According to r2SCAN, ZnRhSnS4 (space group Imma) has a net moment per formula unit of 0.00 μB.
According to r2SCAN+U, CeCrZrO$_6$ (cerium chromium zirconium oxide) (space group P4$_2$nm) has a magnetic moment per formula unit of 2.00 μB.
At the r2SCAN level, LaNiP (lanthanum nickel phosphide) (space group P6$_3$/mmc) shows a magnetic moment of 0.00 μB per formula unit.
According to r2SCAN+rVV10, Ba$_2$Nb$_2$O$_7$ (barium niobium oxide) (space group Pnma) has a total magnetic moment of 0.00 μB/formula unit.